First-principles data

According to HSE06, RbAu(N3)4 in C2/c has a calculated band gap E_g of 2.65 eV.
According to HSE06, InAgEu2As2H2 in P-4m2 has a calculated band gap E_g of 0.65 eV.